{"formula": "GaAsO3", "sg": "R3m", "xc": "SevenNet-0+D3(BJ) (machine-learned potential)", "remark": "without LO-TO splitting", "top optical phonon [cm⁻¹]": 743}